1. tetragonal TaCo4Al5 (P4/mmm), biaxial ε∥ = +1%, (001) plane: r2SCAN+rVV10 electronic DOS in a window of about ±0.2 eV centered on the Fermi energy 0.438 states/eV per atom, total energy per atom referenced to zero strain 2.702 meV/atom, avg. in-plane stress (+ = tension) 3.307 GPa
2. monoclinic Si4GeSn3 (P2), ε_[001] = +1.2%, uniaxial: DFT-r2SCAN electronic DOS in a window of about ±0.2 eV centered on the Fermi energy 0.015 states/eV per atom, total energy per atom referenced to zero strain 0.975 meV/atom, uniaxial stress σ (positive in tension) 1.026 GPa
3. hexagonal Sc2Pb (P63/mmc), cell parameters taken from Sc2Sn: DFT (LDA) electronic DOS in a window of about ±0.2 eV centered on the Fermi energy 1.572 states/eV per atom
4. MoSi2-type Au2Al, ε = +1.6% along [110], all other strain components zero: DFT-r2SCAN electronic DOS in a window of about ±0.2 eV centered on the Fermi energy 0.230 states/eV per atom, mean magnitude of the group velocity on the Fermi surface 12.19 10⁵ m/s, total energy per atom referenced to zero strain 2.444 meV/atom, uniaxial stress σ (positive in tension) 2.811 GPa
5. hexagonal VPdSi (P63/mmc): DFT-r2SCAN electronic DOS in a window of about ±0.2 eV centered on the Fermi energy 0.571 states/eV per atom, near-EF spin polarization 43.23 %, largest on-site spin moment 2.153 Bohr magnetons
6. trigonal GaAlNAs (P3m1), under an applied pressure of 3 GPa: DFT-PBEsol electronic DOS in a window of about ±0.2 eV centered on the Fermi energy 0.146 states/eV per atom, directionally averaged bare plasma frequency 2.700 eV, ħω_p,ab 2.946 eV, Drude plasma energy ħω_p along the c axis 2.124 eV, ρ0λ averaged over transport directions 39.67 10⁻¹⁶ Ω m², resistivity–mean free path product in the basal plane 32.02 10⁻¹⁶ Ω m²
7. Mg2Y2LuIn (P-3m1), -1.5% biaxial strain in the (0001) plane: rev-vdW-DF2 electronic DOS in a window of about ±0.2 eV centered on the Fermi energy 0.834 states/eV per atom
8. tetragonal YScCu (I4mm), cell parameters taken from YScAg: DFT-PBEsol electronic DOS in a window of about ±0.2 eV centered on the Fermi energy 1.408 states/eV per atom, mean magnitude of the group velocity on the Fermi surface 1.713 10⁵ m/s, near-EF spin polarization 5.38 %, largest on-site spin moment 0.069 Bohr magnetons, directionally averaged bare plasma frequency 2.663 eV, ħω_p,ab 2.990 eV
9. orthorhombic Ni3Sn (Pmmn): DFT-r2SCAN electronic DOS in a window of about ±0.2 eV centered on the Fermi energy 0.615 states/eV per atom
10. cubic Cr6AlGe (Pm-3), cell parameters taken from Mo6AlGe: DFT (LDA) electronic DOS in a window of about ±0.2 eV centered on the Fermi energy 0.860 states/eV per atom
11. tetragonal Mg4MnPd5 (P4/mmm): PBEsol+SOC (remark: not the ground state; doubtful) electronic DOS in a window of about ±0.2 eV centered on the Fermi energy 0.337 states/eV per atom
12. Nb3AlN (Cmcm), on the lattice of Nb3GaN: SCAN+rVV10 electronic DOS in a window of about ±0.2 eV centered on the Fermi energy 0.501 states/eV per atom
13. famatinite-type Cu3SbSe4: vdW-DF3-opt1 electronic DOS in a window of about ±0.2 eV centered on the Fermi energy 0.353 states/eV per atom
14. tetragonal Hf2Co2Zn (P4/mbm): MS0 electronic DOS in a window of about ±0.2 eV centered on the Fermi energy 0.875 states/eV per atom
15. HfNb2WN4 (P-6m2), (11-20) surface, 4.5 Å film: DFT-r2SCAN electronic DOS in a window of about ±0.2 eV centered on the Fermi energy 0.361 states/eV per atom
16. cubic Co7Ni (Fm-3m): DFT-r2SCAN electronic DOS in a window of about ±0.2 eV centered on the Fermi energy 0.826 states/eV per atom, near-EF spin polarization -69.13 %, polycrystalline shear modulus in the Voigt-Reuss-Hill approximation 93.10 GPa, Hill Young's modulus EH 243.9 GPa, C11 270.4 GPa, C12 185.6 GPa
17. trigonal BaYZn2Ge2(11-20) surface (P-3m1), d_slab = 6.4 Å: DFT-PBEsol electronic DOS in a window of about ±0.2 eV centered on the Fermi energy 0.436 states/eV per atom
18. tetragonal LaTaAsO (P4/nmm): DFT-HSE06 electronic DOS in a window of about ±0.2 eV centered on the Fermi energy 0.353 states/eV per atom
19. tetragonal Ba3Sr4(101) surface (I4/mmm), d_slab = 14.2 Å: DFT-r2SCAN electronic DOS in a window of about ±0.2 eV centered on the Fermi energy 1.467 states/eV per atom
20. orthorhombic Mn4Fe3Pd (Fmmm): vdW-DF electronic DOS in a window of about ±0.2 eV centered on the Fermi energy 1.432 states/eV per atom, near-EF spin polarization 37.66 %, largest on-site spin moment 2.354 Bohr magnetons
21. trigonal Ti3S4Te2 (P-3m1): MS-PBEl electronic DOS in a window of about ±0.2 eV centered on the Fermi energy 0.350 states/eV per atom
22. cubic Ni6Zn2C (Fm-3m): DFT (LDA) electronic DOS in a window of about ±0.2 eV centered on the Fermi energy 0.184 states/eV per atom
23. orthorhombic Rh3CuZn2(010) surface (Cmmm), d_slab = 6.3 Å: HISS electronic DOS in a window of about ±0.2 eV centered on the Fermi energy 0.410 states/eV per atom
24. LaNiGa3 (I4mm): mBEEF electronic DOS in a window of about ±0.2 eV centered on the Fermi energy 0.475 states/eV per atom
25. monoclinic MoB3 (molybdenum triboride) (C2/m): DFT-HSE06 electronic DOS in a window of about ±0.2 eV centered on the Fermi energy 0.246 states/eV per atom
26. rhombohedral Sc5P4Sb (R-3m): DFT-HSE06 electronic DOS in a window of about ±0.2 eV centered on the Fermi energy 0.124 states/eV per atom
27. BiGe6As (R3m): DFT (LDA) (remark: doubtful) electronic DOS in a window of about ±0.2 eV centered on the Fermi energy 0.498 states/eV per atom
28. Cs2In2Bi2S (I4/mmm): SOGGA electronic DOS in a window of about ±0.2 eV centered on the Fermi energy 0.442 states/eV per atom
29. hexagonal Zr3CoNi2Ga3 (P-62m): DFT-r2SCAN electronic DOS in a window of about ±0.2 eV centered on the Fermi energy 0.608 states/eV per atom
30. BaAu2Ga2 (I4/mmm), +1.5% uniaxial strain along [001]: mBEEF electronic DOS in a window of about ±0.2 eV centered on the Fermi energy 0.519 states/eV per atom, total energy per atom referenced to zero strain 1.217 meV/atom, uniaxial stress σ (positive in tension) 1.024 GPa
31. Ti3S3Se2Te (R3), at 0.5 GPa: HSE06+D3(BJ) electronic DOS in a window of about ±0.2 eV centered on the Fermi energy 0.143 states/eV per atom
32. tetragonal Sc2ZnIn (P4/mmm), shear strain of +2.25% between the [100] and [001] directions: DFT-HSE06 electronic DOS in a window of about ±0.2 eV centered on the Fermi energy 0.499 states/eV per atom, mean magnitude of the group velocity on the Fermi surface 4.206 10⁵ m/s, total energy per atom referenced to zero strain 2.576 meV/atom, tangential stress 1.784 GPa